Computed values

* AlB2P2As [Imm2]: r2SCAN orientationally averaged effective hole mass (harmonic average) 0.274 m0
* InPS3 [Cmc21]: r²SCAN+D3(BJ) orientationally averaged effective hole mass (harmonic average) 0.584 m0
* CsSnF3 [Pnma]: LDA (remark: doubtful: this method may have relaxed the cell to another structure than the given one) orientationally averaged effective hole mass (harmonic average) 1.733 m0
* CaSnSeTe [Pmm2]: LAK orientationally averaged effective hole mass (harmonic average) 0.088 m0
* W3S2Se2Te2 [P3m1]: r²SCAN+D3(BJ) orientationally averaged effective hole mass (harmonic average) 1.000 m0
* CuAl3As2S2 [P-4m2]: TASK orientationally averaged effective hole mass (harmonic average) 0.788 m0
* Pb3S2Te [Immm]: TPSS orientationally averaged effective hole mass (harmonic average) 0.126 m0
* C7H5NO5 [P-1], -1.6% biaxial strain in the (100) plane: r²SCAN+D3(BJ) (remark: doubtful) orientationally averaged effective hole mass (harmonic average) 3.715 m0
* Al3Ga5As7Sb [Pm]: PBEsol (remark: doubtful: the gap is so narrow that the bands may be inverted) orientationally averaged effective hole mass (harmonic average) 0.121 m0
* C3H5N9 [P-1], +1.5% biaxial strain in the (001) plane: rVV10 (remark: doubtful) orientationally averaged effective hole mass (harmonic average) 5.469 m0
* Rb2UO4 [Cmmm]: r2SCAN orientationally averaged effective hole mass (harmonic average) 3.173 m0
* CaCdGe2As4 [P1]: r2SCAN orientationally averaged effective hole mass (harmonic average) 0.238 m0